Crystal	Space group	Case	Theory	Result
half-Heusler YPdSb	-	O dopant on a Sb site (O_Sb)	r2SCAN with HSE06 band edges	number of unpaired spins in charge state 0 1; number of unpaired spins in charge state -1 0.00
Hg3CdS4	Pmn21	-	r2SCAN+rVV10	CBM effective mass 0.05 mₑ
HfTa₂	P6₃/mmc	-	DFT (r2SCAN)	a-axis resistivity at room temperature 120 micro-ohm cm; resistivity ρc at room temperature 160 micro-ohm cm
BaIn₂ZrCl₈	P2/m	-	r2SCAN+rVV10	average volume per atom 31.0 Å3/atom